First-principles data

When Zr₂SiP₃ [P-4m2] is calculated with DFT (LDA) (remark: doubtful: it includes the strain energy of another functional's geometry), the formation energy per atom is -1.0 eV/atom.

We ran DFT-r2SCAN on Fe₃AlNi₂ [P3m1] and found that its formation energy per atom is 0.0 eV/atom.